{"formula": "Sn4Se3I2", "sg": "P-3m1", "xc": "r2SCAN+rVV10", "magnetic moment per formula unit [μB]": 0.00}
{"formula": "Co4Cu", "sg": "I4/m", "xc": "r²SCAN", "magnetic moment per formula unit [μB]": 7.38}
{"formula": "CdIn15O24", "sg": "R-3", "xc": "r²SCAN", "remark": "the magnetic order is undecided", "magnetic moment per formula unit [μB]": 1.00}
{"formula": "Pd2Pt3Hg2Bi4", "sg": "R-3m", "xc": "r²SCAN", "net moment per formula unit [μB]": 0.00}
{"formula": "orthorhombic silicon diselenide", "xc": "r2SCAN+D4", "net magnetic moment [μB per formula unit]": 0.00}
{"formula": "SrRhO3", "sg": "Imma", "xc": "AM05", "total spin moment [μB per formula unit]": 0.79}
{"formula": "FeC2N2SeS", "sg": "Cm", "xc": "rVV10", "remark": "not the ground state", "magnetic moment [μB per formula unit]": 4.00}
{"formula": "MgFeAlS4", "sg": "P3m1", "xc": "r2SCAN+rVV10", "net magnetic moment per formula unit [μB]": 0.00}
{"formula": "In2SiO5", "sg": "Pnnm", "xc": "r²SCAN", "net magnetic moment per formula unit [μB]": 0.00}
{"formula": "Sc3Mg2Ni2", "sg": "Cmmm", "xc": "r²SCAN", "magnetic moment [μB/formula unit]": 0.00}
{"formula": "GdYBi", "sg": "I4/mmm", "xc": "HISS", "remark": "another spin order may be lower", "net moment per formula unit [μB]": 8.73}
{"formula": "Ni2PtCu5", "sg": "I4/mmm", "xc": "r²SCAN", "total magnetic moment [μB per formula unit]": 0.49}
{"formula": "half-Heusler LiCdP", "sg": "F-43m", "xc": "r2SCANh", "magnetic moment [μB per formula unit]": 0.00}
{"formula": "chalcopyrite BeCN2", "xc": "r²SCAN", "total spin moment [μB/formula unit]": 0.00}
{"formula": "SmNiRuGe2", "sg": "I-4m2", "xc": "r²SCAN", "remark": "another spin order may be lower", "net moment [μB per formula unit]": 5.71}
{"formula": "Cu3Hf2Ta2O12", "sg": "Pn-3", "xc": "r2SCAN+U", "net moment [μB/formula unit]": 0.00}
{"formula": "YPt4Al4", "sg": "P4/nmm", "xc": "r²SCAN", "total magnetic moment [μB per formula unit]": 0.00}
{"formula": "BaSbO2(OH)3", "sg": "C2/m", "xc": "r2SCAN+rVV10", "magnetic moment per formula unit [μB]": 0.00}
{"formula": "LaGdZr2O7", "sg": "Imma", "xc": "r²SCAN", "net moment per formula unit [μB]": 0.00}
{"formula": "Na7O2(PO4)", "sg": "Pna2_1", "xc": "GGA-PBEsol", "magnetic moment [μB/formula unit]": 0.00}
{"formula": "ReTc2Si", "sg": "P4/mmm", "xc": "r²SCAN", "magnetic moment per formula unit [μB]": 0.00}
{"formula": "Cs3U2NpSe6", "sg": "C2/m", "xc": "r2SCAN+rVV10", "net moment [μB/formula unit]": 10.00}
{"formula": "CsRuSe2", "sg": "C2/c", "xc": "r²SCAN", "magnetic moment [μB/formula unit]": 0.00}
{"formula": "Li3Mn2TiS6", "sg": "C2/m", "xc": "r²SCAN", "net magnetic moment per formula unit [μB]": 0.00}